Task: estimate the DFT-PBEsol result for rhombohedral TiNb₃C₃ (R3m, #160).
Answer: unit-cell volume (hexagonal axes, Z = 3) 251.9 Å³

Task: estimate the DFT-r2SCAN result for monoclinic OsAsP (P2₁/c, #14).
Answer: unit-cell volume 190.7 Å³ and number of atoms in the cell 12